r2SCAN+rVV10 gives WTa3S8 (P-6m2) a cell volume per atom of 19.3 Å^3/atom.